[LAK] delafossite copper indium oxide: unit cell volume (hexagonal axes, Z = 3) = 170.9 Å³